Computed values

Formula, Space group, Theory, Result
C10H13Cl2NO4, P-1, HSE06, calculated minimum direct band gap 2.28 eV; calculated band gap with SOC 2.24 eV
AgFeF4, Cmcm, r²SCAN+U, electron effective mass along the a axis 43 m_e; effective mass of electrons along the crystallographic c axis 48 m_e